DFT results

TiPtSi (#62) by DFT-LDA => cell volume 171.2 Å³, number of atoms in the cell 12
HfTaSe4 (#10) by r2SCAN+D4 => cell volume 143.4 Å³, number of atoms in the cell 6